Calculated properties

compound, symmetry, system, theory, remark, result, experiment
CrPaTiO6, P-31c, -, r2SCAN+U, -, electron DOS effective mass 5.9 m_e; N_c at 300 K 3.6e+20 per cm³; energy distance to the next-lowest conduction band with the same spin orientation 0.00 eV; absolute energy difference between the majority- and minority-spin conduction band edges 0.43 eV; effective mass (holes) 2.9 m_e; effective hole mass for density of states calculations 2.9 m_e, -
InAlP2, P-4m2, -, r2SCAN, -, k²_max (thickness-shear mode) 0.0 %; thin-film piezo coefficient e31f (max.) 0.03 C/m2; maximum energy harvesting figure of merit 0 GPa, -
triclinic Zn₃Al₂Te₆, "P1, No. 1", -, HSE06, -, theoretical band gap 2.26 eV, -
orthorhombic Ba₆AgAu₅, "Immm, No. 71", -, r2SCAN, -, λ at the reflectance dip 400 nm; R_min at the reflectivity dip 14 %, -
trigonal SrMnPuO₆, "P3̄1c, No. 163", -, r2SCAN, -, electron DOS effective mass 14 m_e; N_c at 300 K 1.4e+21 per cm³; energy distance to the next-lowest conduction band with the same spin orientation 0.00 eV; absolute energy difference between the majority- and minority-spin conduction band edges 0.60 eV; effective mass (holes) 16 m_e; effective hole mass for density of states calculations 14 m_e, -
Ag3PS4, P-43n, electrons, r2SCAN with spin–orbit coupling, -, thermopower at 300 K for a doping level of 1e+18 cm⁻³ -310 uV/K; thermopower at 300 K for a doping level of 1e+19 cm⁻³ -134 uV/K; thermopower at 300 K for a doping level of 1e+20 cm⁻³ -37 uV/K, -
orthorhombic zinc germanium nitride, "Pna2₁, No. 33", H at an interstitial site (Hᵢ), DD-RSH-CAM, -, charge-state transition level (1+/1-) referenced to the VBM 3.55 eV; charge-state transition level (1+/1-) under the CBM 0.21 eV, -
Nb₃Mo/alumina gate stack, -, -, r2SCAN with HSE06 band edges, a learned potential made the glass; doubtful, E_F − E_v at the interface 4.54 eV, -
trigonal MgY₂Rh₃, "P3̄m1, No. 164", "(101̄0) surface, 8.1 Å thick film", r2SCAN, -, work function 3.41 eV, -
rhombohedral Zn₃GaB₆PO₁₂, "R3m, No. 160", -, r2SCAN, -, mean Bader atomic volume of zinc 11.1 Å3; mean Bader atomic volume of gallium 10.1 Å3; mean Bader atomic volume of boron 1.2 Å3; mean Bader atomic volume of phosphorus 25.8 Å3; mean Bader atomic volume of oxygen 12.1 Å3, -
η8-Cu₅Sn₄, -, -, r2SCAN, -, orbital-resolved DOS at E_F for Cu 3d (eV⁻¹ per Cu atom) 0.098; orbital-resolved DOS at E_F for Sn 5s (eV⁻¹ per Sn atom) 0.11; orbital-resolved DOS at E_F for Sn 5p (eV⁻¹ per Sn atom) 0.39, -
Cs2KI3, P-3m1, -, r2SCAN, -, theoretical min. direct gap 4.421 eV, -
tetragonal MoTc₂, "I4/mmm, No. 139", non-spin-polarized, r2SCAN, -, volume 14.8 Å³ per atom, -
orthorhombic C₅H₈Cu₂N₄, "Pna2₁, No. 33", -, r2SCAN+rVV10, -, first-neighbor distance r(N–H) 1.03 Å; first-neighbor distance r(C–H) 1.09 Å; first-neighbor distance r(C–N) 1.17 Å; first-neighbor distance r(Cu–C) 1.88 Å; first-neighbor distance r(Cu–N) 1.91 Å, -
triclinic C₁₃H₁₁FO₄, "P1̄, No. 2", -, r2SCAN+rVV10, -, elastic constant C44 8.2 GPa; elastic constant C55 7.2 GPa; elastic constant C66 15.1 GPa; elastic constant C14 0.6 GPa; elastic constant C15 0.2 GPa; elastic constant C16 -8.7 GPa, -
tetragonal TaNi₁₅Sb₄, "P4/mmm, No. 123", -, r2SCAN, -, elastic shear modulus 77 GPa; Young modulus 203 GPa, -
trigonal Fe₅Pb, "P3̄m1, No. 164", -, MS2, doubtful: it includes the strain energy of another functional's geometry, formation energy 0.19 eV per atom, -
monoclinic Ta₂WVC₂, "Pm, No. 6", -, PET-OMat-S (machine-learned potential), -, frequency of the lowest Γ-point optical mode (negative values denote imaginary frequencies) 127.2 1/cm, -
monoclinic Ba₆NSe₂I₃, "C2/m, No. 12", -, r2SCAN+rVV10, -, orbital-resolved DOS at E_F for Ba 5d (eV⁻¹ per Ba atom) 0.82; orbital-resolved DOS at E_F for N 2p (eV⁻¹ per N atom) 0.033; orbital-resolved DOS at E_F for Se 4p (eV⁻¹ per Se atom) 0.044; orbital-resolved DOS at E_F for I 5p (eV⁻¹ per I atom) 0.040, -
hexagonal BaRh₃Zn₂, "P6/mmm, No. 191", "(0001) biaxial strain, ε = -2.4%", LDA, -, "E_strain 15.64 meV atom⁻¹; average in-plane normal stress (+ tensile, − compressive) -6.261 GPa", -
tetragonal CaIrGa₅, "P4/mmm, No. 123", -, r2SCAN, -, reflectance at a wavelength of 450 nm 55 %; reflectance at a wavelength of 550 nm 62 %; reflectance at a wavelength of 633 nm 65 %; reflectance at a wavelength of 650 nm 65 %, -
interface of In₀.₅₆₂₅Al₀.₄₃₇₅P with gallium arsenide on a (110) In₀.₅₆₂₅Al₀.₄₃₇₅P substrate, -, -, HSE06 with spin–orbit coupling, -, conduction band offset ΔE_c (positive if lower in the first layer) -0.311 eV; valence band offset ΔE_v (positive if lower in the second layer) -0.742 eV; theoretical band gap of the first layer 2.20 eV; theoretical band gap of the second layer 1.15 eV, -
Ba5In4Te4Se7, Imm2, -, r2SCAN+rVV10, -, elastic shear modulus 14.3 GPa; Young modulus 37.4 GPa; Poisson coefficient 0.31; ρ 5.40 g/cm3; B 32.6 GPa; universal elastic anisotropy index 1.4, -
CsCl-type ScCu, -, (211) surface, r2SCAN+rVV10, -, surface formation energy 1.71 J/m^2, -
cubic PdSn₂, "Fm3̄m, No. 225", -, PBEsol, -, elastic tensor component C44 20.95 GPa; Drude plasma energy ħω_p averaged over directions 6.588 eV; direction-averaged ρλ 11.62 10⁻¹⁶ Ω m²; isotropic Poisson ratio (VRH) 0.387; longitudinal acoustic velocity (polycrystalline average) 3.799 km/s; polycrystalline transverse sound velocity 1.629 km/s, -
monoclinic Rb₃VO(CO₃)(O₂)₂, "Cm, No. 8", holes in the valence band, HSE06 with spin–orbit coupling, "The holes are so heavy that they may hop rather than move in bands, which the calculation assumes", thermopower at 300 K for a doping level of 1e+18 cm⁻³ 781 uV/K; thermopower at 300 K for a doping level of 1e+19 cm⁻³ 583 uV/K; thermopower at 300 K for a doping level of 1e+20 cm⁻³ 384 uV/K; thermopower at 300 K for a doping level of 1e+21 cm⁻³ 179 uV/K, -
Rb3TeO3F3, R3, -, r2SCAN, -, energy above the ground-state hull 0.0 meV atom⁻¹; cohesive energy of the solid 3.70 eV per atom; ρ 4.26 g/cm3; formation energy per atom including spin-orbit coupling -2.127 eV per atom, -
MgZr2Au, P4mm, -, r2SCAN, -, elastic shear modulus 43.2 GPa; Young modulus 111 GPa; Poisson coefficient 0.28; ρ 7.94 g/cm3; B 84.0 GPa; universal elastic anisotropy index 0.96, -
calcium carbonate-IIIb, -, -, HSE06, -, electronic part of the relative permittivity (ε_el) 2.64; index of refraction (n) 1.62; birefringence magnitude 0.173; sub-bandgap reflectance 0.056; electronic polarizability α_e 4.92 Å³ per formula unit, "CaCO3 (calcite): refractive index = 1.658 (at 589 nm, one index of a birefringent crystal); CaCO3 (calcite, R-3c): electronic permittivity = 2.182 (along c, extrapolated from visible refractive index, refractive index dispersion), size of the birefringence = 0.172 (at 589 nm)"
orthorhombic Cs₄H₂ClF, "Imma, No. 74", -, r2SCAN+rVV10, -, average partial charge on cesium by Bader partitioning 0.82 e; average partial charge on hydrogen by Bader partitioning -0.76 e; average partial charge on chlorine by Bader partitioning -0.84 e; average partial charge on fluorine by Bader partitioning -0.89 e, -
rhombohedral Y₃Pt₇Au₂, "R3̄m, No. 166", -, r2SCAN, -, λ at the reflectance dip 660 nm; R_min at the reflectivity dip 59 %, -
tetragonal BaPd₂P₂, "P4/mmm, No. 123", "(101) surface, terminated by Pd over P", r2SCAN, -, work function 3.52 eV, -